Computed values

Calculations on Ba<sub>2</sub>Sb<sub>2</sub>O<sub>7</sub> [#74] with r²SCAN+rVV10 yield a magnetic moment of 0.00 μB per formula unit.
Calculations on cubic europium titanium oxide with rev-vdW-DF2 (remark: in its own antiferromagnetic order) yield a magnetic moment of 0.00 μB per formula unit.
Calculations on Ru<sub>3</sub>CoCa<sub>2</sub>Si<sub>4</sub> [#115] with r2SCAN yield a magnetic moment of 0.00 μB per formula unit.
Calculations on KGaTeO5 [P-1] with r2SCAN yield a magnetic moment of 0.00 μB per formula unit.
Calculations on TlMnTe2 [I-4m2] with r2SCAN yield a magnetic moment of 4.0 μB per formula unit.
Calculations on CoFeVGe [#99] with LDA (remark: another spin order may be lower) yield a magnetic moment of 0.69 μB per formula unit.
Calculations on Ce<sub>3</sub>CBi [#221] with r2SCAN yield a magnetic moment of 3.18 μB per formula unit.
Calculations on SnMn<sub>4</sub>Sr<sub>8</sub>Ge<sub>7</sub>O<sub>4</sub>S<sub>24</sub> [#8] with r2SCAN yield a magnetic moment of 0.00 μB per formula unit.
Calculations on CdCs<sub>2</sub>GeTe<sub>4</sub> [#121] with r2SCAN yield a magnetic moment of 0.00 μB per formula unit.
With r²SCAN+rVV10, we obtain for Be<sub>3</sub>ZnO<sub>4</sub> [#121] a magnetic moment of 0.00 μB per formula unit.
Calculations on magnesium manganese(III) oxide [#141] with r²SCAN+U yield a magnetic moment of 0.00 μB per formula unit.
With r2SCAN, we obtain for W<sub>2</sub>Ta<sub>8</sub>Ti [#12] (remark: the magnetic order is undecided) a magnetic moment of 0.00 μB per formula unit.
Calculations on FeRbSiO<sub>4</sub> [#8] with r2SCAN yield a magnetic moment of 0.00 μB per formula unit.
Calculations on CoMgSiO<sub>4</sub> [#62] with r2SCAN yield a magnetic moment of 0.00 μB per formula unit.
With r2SCAN, we obtain for Rh<sub>3</sub>ZrGe<sub>2</sub> [#11] a magnetic moment of 0.00 μB per formula unit.
Calculations on VBaK<sub>3</sub>S<sub>5</sub> [#186] with r²SCAN+rVV10 yield a magnetic moment of 0.00 μB per formula unit.